DFT results

CuAlSe2 (P63/mmc) by TASK => computed minimum vertical band gap 2.300 eV; vs measured: CuAlSe2 (I-42d): band gap = 2.72 eV (298 K, direct)
La8CoNiPt2 (P2/m) by r2SCAN => magnetic moment per atom 0.07 Bohr magnetons per atom
Ca6AsN2I3 (C2/m) by r²SCAN+rVV10 => computed Eg 2.32 eV
Hf2Fe3Ir (R-3m) by r2SCAN => μ0M 0.88 T, Fermi-level spin polarization -28 %
Mg14CoMnO16 (P4/mmm) by HSE06 => clamped-ion dielectric permittivity ε(∞) 3.18, real part of the refractive index 1.78, optical birefringence 0.015, sub-gap reflectivity R 0.079, electronic polarizability 30.4 Å³ per formula unit
Hg2Cd3SeS4 (I-4m2), vacant Se site (VSe), defect formation energy minimized over growth conditions by r²SCAN+rVV10 with HSE06 band edges (remark: further charges may be stable) => E_form at the VBM (q = +2) -0.31 eV, E_form at the VBM (q = 0) 0.80 eV
YRu2IrB (P4/mmm) by r2SCAN => boron electric field gradient (EFG) asymmetry parameter 0.00
Hf2MoRu5B2 (P4/mbm) by r2SCAN => ε2 at 0.5 eV excluding the intraband (Drude) term 5.6, ε2 at 0.75 eV excluding the intraband (Drude) term 9.0, ε2 at 1 eV excluding the intraband (Drude) term 15, ε2 at 1.25 eV excluding the intraband (Drude) term 26, ε2 at 1.5 eV excluding the intraband (Drude) term 36, ε2 at 2 eV excluding the intraband (Drude) term 36
MnSO3·3H2O (P212121) by r²SCAN+U+rVV10 => magnetic moment per atom 0.00 Bohr magnetons per atom
kieserite-type MgSeO4·H2O by r2SCAN => Pugh's ratio B/G 1.79, longitudinal sound velocity 5.28 km/s, transverse speed of sound 2.99 km/s, average elastic wave velocity vm 3.32 km/s, Debye temperature (ΘD) 448 K, minimum lattice thermal conductivity 1.3 W m-1 K-1
quartz (SiO2) (P3221), S-Cu pair (S_O–Cu_i) by HSE06 => binding energy Eb (positive if bound) for (S_O-Cu_i)• from S_O× + Cu_i• 0.51 eV
BaAgSe2 (P4/mmm) by r²SCAN+rVV10 => number of electrons in occupied 4d states per Ag atom 9.7, occupied Ag 4d band center relative to the Fermi level -4.11 eV, number of electrons in occupied 5p states per Ba atom 6.0, occupied Ba 5p band center relative to the Fermi level -12.31 eV, number of electrons in occupied 4p states per Se atom 5.1, occupied Se 4p band center relative to the Fermi level -1.80 eV
KVS2O8 (R-3), neutral interstitial S (S_i), 36-atom host supercell by HSE06 (remark: doubtful) => computed largest Eg near the Fermi energy 1.790 eV
VW2Si6 (C222) by r2SCAN => EFG Vzz (V) -2.11 ×10²¹ V/m², vanadium electric field gradient (EFG) asymmetry parameter 0.31, size of the V NMR quadrupolar coupling CQ 2.65 MHz, highest nuclear quadrupole resonance frequency of vanadium 0.563 MHz, EFG Vzz (W) -8.79 ×10²¹ V/m², tungsten electric field gradient (EFG) asymmetry parameter 0.09
Sr2Pd6P3 (P-62m) by r2SCAN => absorption cross section per unit volume of a small sphere in water from 400 to 700 nm 17 μm²/μm³, absorption cross section per unit volume of a small sphere in water from 700 to 1350 nm 5.5 μm²/μm³
Y5SbTe4 (I4/mmm) by r²SCAN+rVV10 => free-carrier plasma frequency 3.69 eV, root-mean-square Fermi velocity 5.84 ×10⁵ m/s, λ × ρ0 21.9 ×10⁻¹⁶ Ω m², lowest free-carrier plasma energy 1.92 eV, largest intraband plasma frequency 4.31 eV, ρλ product along the best axis 16.4 ×10⁻¹⁶ Ω m²
K2LiAsBr6 (R-3) by r²SCAN + SOC => hole-band spin splitting 0.00 meV, valence-band spin-splitting coefficient α 0.00 eV Å, conduction-band spin splitting Δc 0.00 meV, linear spin-splitting coefficient of the conduction band 0.00 eV Å
FrSbO3 (R-3) by r²SCAN+rVV10 => enthalpy of formation -1.73 eV atom⁻¹
HfPdAs (P-62m) by r2SCAN => resistivity at room temperature with current parallel to a 160 micro-ohm cm, electrical resistivity along the c axis at room temperature 100 micro-ohm cm
Rh2CoAl (P4/mmm) by r2SCAN => average volume per atom 13.0 Å3/atom
LiYSiO4 (P21/c) by HSE06 => magnetic moment per atom 0.00 Bohr magnetons per atom
Bi2ZnSnO6 (P21/c) by r2SCAN => number of electrons in occupied 6s states per Bi atom 1.8, Bi 6s-band center vs. VBM (occupied states) -8.23 eV, number of electrons in occupied 6p states per Bi atom 1.3, Bi 6p-band center vs. VBM (occupied states) -3.76 eV, number of electrons in occupied 3d states per Zn atom 9.9, Zn 3d-band center vs. VBM (occupied states) -4.76 eV
RuAl on Ge(001) by r²SCAN with HSE06 band edges (remark: this method failed its lab check) => n-type Schottky barrier 0.64 eV, p-type Schottky barrier 0.01 eV
Y2Pd2Sn (Cmmm) by r2SCAN => ε2 at 0.5 eV excluding the intraband (Drude) term 45, ε2 at 0.75 eV excluding the intraband (Drude) term 31, ε2 at 1 eV excluding the intraband (Drude) term 24, ε2 at 1.25 eV excluding the intraband (Drude) term 19, ε2 at 1.5 eV excluding the intraband (Drude) term 19, ε2 at 2 eV excluding the intraband (Drude) term 15